| Crystal | Functional | Remark | Threshold voltage shift [V] | Additional thickness [Å] | (E − E_crystalline oxide) per cation [eV] |
|---|---|---|---|---|---|
| a-SiO2/largely crystalline HfO2 with a dipole layer of mixed oxide, 50% Lu plus 50% Sr | r2SCAN | a learned potential made the glass | -0.801 | 2.455 | -0.509 |
| stack with a mixed oxide of beryllium (50%) and tantalum (50%) between amorphous SiO2 and amorphous HfO2 | r2SCAN | a learned potential made the glass | 0.034 | 2.18 | 0.367 |